Computed values

Formula; Symmetry; Theory; Result
Sc3Co3GaGe2; P-62m, No. 189; r²SCAN; unit cell volume (Z = 1) 140.6 Å³
Sn2V2Te5; P-3m1, No. 164; rVV10; "unit cell volume 265.7 Å³; number of atoms in the cell 9"
GeSi7; P63mc, No. 186; r²SCAN; unit cell volume (16 atoms) 326.4 Å³
CsLiI2; Cmc21, No. 36; r2SCAN+rVV10; "unit cell volume 629.9 Å³; number of atoms in the cell 16; volume per atom 39.37 Å³"